First-principles data

Fe2Co3Ni3 (P-4m2) by PW91 (remark: another spin order may be lower) -> magnetic moment 11.88 μB per formula unit
ZrV3Ru4 (P4/mmm) by HSEsol (remark: another spin order may be lower) -> net magnetic moment 3.00 μB/formula unit